First-principles data

LaBi3O6 in Ia-3 by PBEsol => unit cell volume 1374 Å³, number of formula units Z 8
FePtAu4 in C2/m, No. 12 by EAM (force field) => unit cell volume (12 atoms) 187.1 Å³
SrCuCd2F8 in Cmmm, No. 65 by MACE-MPA-0 (machine-learned potential) => volume of the conventional unit cell (Z = 2) 384.9 Å³
MgCoIr2B in P4/mmm, No. 123 by HSE06 => unit cell volume (5 atoms) 62.98 Å³
HfZr2AlN in Cmcm, No. 63 by HSE06 => unit cell volume (20 atoms) 342.6 Å³, volume per atom 17.13 Å³
cubic perovskite CaZrO3 by HSE06+D3 => unit cell volume 67.60 Å³, number of formula units Z 1
AgIrCu2Al2 in Fmm2, No. 42 by r²SCAN => unit cell volume (Z = 4) 354.1 Å³, volume per atom 14.75 Å³
Sn7Si in Cm, No. 8 by PBEsol => volume of the unit cell 523.2 Å³, number of atoms in the cell 16
CdZnSn2As4 in I-4 by HSE06+D3 => unit cell volume 411.8 Å³, number of atoms in the cell 16
MgLaCo2P2 in P-3m1, No. 164 by PBEsol => volume of the unit cell (Z = 1) 91.68 Å³, volume per atom 15.28 Å³
NiAuSn8 in C222 by PET-OMat-S (machine-learned potential) => conventional cell volume 499.7 Å³, number of atoms in the cell 20, volume per atom 24.98 Å³
TaRuN2 in Pmm2, No. 25 by r2SCAN+SOC => unit cell volume (4 atoms) 44.29 Å³